DFT results

Within r2SCAN with HSE06 band edges, H at an interstitial site in potassium tetrathionate (KS2O3) (Cc, No. 9) is found to have a (+/0) charge transition level above the VBM of 2.29 eV, a (+/0) charge transition level below the CBM of 2.82 eV, a (0/-) charge transition level above the VBM of 2.60 eV and a (0/-) charge transition level below the CBM of 2.51 eV. CuCoAuSe3 (P4/nmm) was studied in r2SCAN+rVV10, where its magnetization M equals 0.0 μ_B/atom. Tl4CaU3O12 (Im-3m, No. 229) was studied in r2SCAN, where its average QTAIM atomic volume of Tl equals 25.6 Å3, its average QTAIM atomic volume of Ca equals 12.1 Å3, its average QTAIM atomic volume of U equals 14.0 Å3 and its average QTAIM atomic volume of O equals 14.1 Å3. HfCoGe2 (P4/nmm, No. 129) was studied in r2SCAN, where its density of states at the Fermi level with spin-orbit coupling equals 0.40 per eV per atom. Within HISS+SOC, In5AsSb4 (Cm, No. 8) is found to have a calculated direct band gap of 0.367 eV and a directionally averaged hole effective mass (harmonic mean) of 0.055 m_e. Within PET-OMAD-S (machine-learned potential), HfZrB (P2/m, No. 10) is found to have a formation enthalpy of -0.5 eV per atom. Within HSE06, Rb2KPbF8 (P2/m, No. 10) is found to have a calculated direct gap Eg^dir of 4.10 eV and a calculated energy gap including spin-orbit interaction of 4.07 eV. titanium orthosilicate (TiSiO4) (P21, No. 4) (at the lattice parameters of SiGeO4) was studied in HSE06, where its calculated direct band gap equals 5.516 eV. La4Ir2I (R-3m, No. 166) was studied in r2SCAN+rVV10, where its energy barrier for interlayer sliding equals 6.67 meV/Å^2 and its interlayer slip barrier (harder-to-shear interface if there are two) equals 6.67 meV/Å^2. Within r2SCAN + spin-orbit coupling, electrons in Sr4BiSbO (I4mm) is found to have a Seebeck coefficient at 900 K and a carrier concentration of 1e+18 cm⁻³ of -501 uV/K, a Seebeck coefficient at 900 K and a carrier concentration of 1e+19 cm⁻³ of -316 uV/K and a Seebeck coefficient at 900 K and a carrier concentration of 1e+20 cm⁻³ of -155 uV/K. YPd9Zn2 (P4/mmm) was studied in r2SCAN, where its occupation n_4d per Y atom equals 2.0, its Y 4d-band center vs. EF (occupied states) equals -2.79 eV, its occupation n_4d per Pd atom equals 9.4, its Pd 4d-band center vs. EF (occupied states) equals -2.56 eV, its occupation n_3d per Zn atom equals 10 and its Zn 3d-band center vs. EF (occupied states) equals -6.90 eV. Within r2SCAN, Tl2Ag5O6 (P-31m, No. 162) is found to have a modulus of rigidity of 13 GPa and an elastic modulus of 36 GPa.